DFT results

According to r²SCAN+U, CoK4O4 [P4_2/nmc, #137] has a mean phonon frequency (K) of 134 cm-1, a mean phonon frequency (Co) of 287 cm-1 and a mean phonon frequency (O) of 336 cm-1.
At the DFT-r2SCAN level, Mn3GeC [I4/mcm] shows a mean phonon frequency (Mn) of 226 cm-1, a mean phonon frequency (Ge) of 177 cm-1 and a mean phonon frequency (C) of 562 cm-1.
According to DFT-r2SCAN, Ta2Ba3O7 [I4/mmm, #139] has a mean phonon frequency of 282 cm-1, a Debye temperature of the mean phonon frequency of 540 K, a widest phonon gap of 51 cm-1, a zero point energy of 52.4 meV/atom and an isochoric specific heat at 298 K of 0.282 J/(g K).
At the DFT-r2SCAN level, sternbergite (AgFe2S3) [Cmce] shows a mean phonon frequency (Ag) of 71 cm-1, a mean phonon frequency (Fe) of 200 cm-1 and a mean phonon frequency (S) of 251 cm-1.
At the DFT-r2SCAN level, FeCaBaN2 [C2/m, #12] shows a mean phonon frequency (Ba) of 99 cm-1, a mean phonon frequency (Ca) of 202 cm-1, a mean phonon frequency (Fe) of 240 cm-1 and a mean phonon frequency (N) of 405 cm-1.
At the DFT-r2SCAN level, bixbyite-type Pr2O3 shows a mean phonon frequency (Pr) of 146 cm-1 and a mean phonon frequency (O) of 365 cm-1.
According to DFT-r2SCAN, double perovskite PtMgLa2O6 has a mean phonon frequency (La) of 130 cm-1, a mean phonon frequency (Mg) of 344 cm-1, a mean phonon frequency (Pt) of 199 cm-1 and a mean phonon frequency (O) of 411 cm-1.
According to DFT-r2SCAN, SrCu2B2O6 [I-42m, #121] has a mean phonon frequency (Sr) of 129 cm-1, a mean phonon frequency (Cu) of 215 cm-1, a mean phonon frequency (B) of 894 cm-1 and a mean phonon frequency (O) of 489 cm-1.
At the r²SCAN+U level, GaMnSr2O5 [Ima2, #46] shows a mean phonon frequency (Sr) of 149 cm-1, a mean phonon frequency (Mn) of 270 cm-1, a mean phonon frequency (Ga) of 248 cm-1 and a mean phonon frequency (O) of 400 cm-1.
At the DFT-r2SCAN level, ZnCdSeS [P3m1, #156] shows a mean phonon frequency (Cd) of 101 cm-1, a mean phonon frequency (Zn) of 141 cm-1, a mean phonon frequency (Se) of 153 cm-1 and a mean phonon frequency (S) of 260 cm-1.
According to r²SCAN+rVV10, TlKBr4 [Pnna, #52] has a mean phonon frequency (K) of 101 cm-1, a mean phonon frequency (Tl) of 83 cm-1 and a mean phonon frequency (Br) of 90 cm-1.
According to r²SCAN+U, grattarolaite (Fe3O7P) has a mean phonon frequency (Fe) of 261 cm-1, a mean phonon frequency (P) of 637 cm-1 and a mean phonon frequency (O) of 478 cm-1.
According to DFT-r2SCAN, Rb2Sn2O3 [R-3m] has a mean phonon frequency (Rb) of 80 cm-1, a mean phonon frequency (Sn) of 153 cm-1 and a mean phonon frequency (O) of 320 cm-1.
According to DFT-r2SCAN, TlHP2O7 [P2_1/c, #14] has a mean phonon frequency (Tl) of 109 cm-1, a mean phonon frequency (H) of 1631 cm-1, a mean phonon frequency (P) of 629 cm-1 and a mean phonon frequency (O) of 502 cm-1.
According to DFT-r2SCAN, ZrSe [Pnma] has a mean phonon frequency (Zr) of 165 cm-1 and a mean phonon frequency (Se) of 169 cm-1.
According to r²SCAN+rVV10, BiSrKCl6 [P-31c, #163] has a mean phonon frequency (K) of 110 cm-1, a mean phonon frequency (Sr) of 112 cm-1, a mean phonon frequency (Bi) of 85 cm-1 and a mean phonon frequency (Cl) of 138 cm-1.
At the r²SCAN+rVV10 level, Na4SnSe4 [P-421c] shows a mean phonon frequency (Na) of 148 cm-1, a mean phonon frequency (Sn) of 147 cm-1 and a mean phonon frequency (Se) of 122 cm-1.
According to r²SCAN+rVV10, UOBr3 [P4_2/mnm, #136] has a mean phonon frequency (U) of 132 cm-1, a mean phonon frequency (O) of 312 cm-1 and a mean phonon frequency (Br) of 100 cm-1.
At the DFT-r2SCAN level, CuBSeS [Cc, #9] shows a mean phonon frequency (Cu) of 136 cm-1, a mean phonon frequency (B) of 541 cm-1, a mean phonon frequency (Se) of 192 cm-1 and a mean phonon frequency (S) of 325 cm-1.
According to r²SCAN+U, GaMnTeO6 [C2/c, #15] has a mean phonon frequency (Mn) of 246 cm-1, a mean phonon frequency (Ga) of 235 cm-1, a mean phonon frequency (Te) of 257 cm-1 and a mean phonon frequency (O) of 477 cm-1.
According to DFT-r2SCAN, Ir2S3 [R-3c] has a mean phonon frequency (Ir) of 156 cm-1 and a mean phonon frequency (S) of 359 cm-1.
According to r²SCAN+rVV10, FeMnNiS3 [P2_1/m, #11] has a mean phonon frequency (Ni) of 170 cm-1, a mean phonon frequency (Mn) of 171 cm-1, a mean phonon frequency (Fe) of 202 cm-1 and a mean phonon frequency (S) of 240 cm-1.
According to DFT-r2SCAN, Th2O(PO4)2 [Cmce] has a mean phonon frequency (Th) of 131 cm-1, a mean phonon frequency (P) of 651 cm-1 and a mean phonon frequency (O) of 459 cm-1.
According to DFT-r2SCAN, Ga2MgGeO6 [C2/c, #15] has a mean phonon frequency (Mg) of 251 cm-1, a mean phonon frequency (Ga) of 246 cm-1, a mean phonon frequency (Ge) of 297 cm-1 and a mean phonon frequency (O) of 478 cm-1.
At the r²SCAN+rVV10 level, InSb2Se3 [P-3m1, #164] shows a mean phonon frequency (In) of 102 cm-1, a mean phonon frequency (Sb) of 102 cm-1 and a mean phonon frequency (Se) of 122 cm-1.